First-principles data

1. Sr2CaI6 (C2/m, monoclinic): HSE06 calculated monolayer band gap 5.15 eV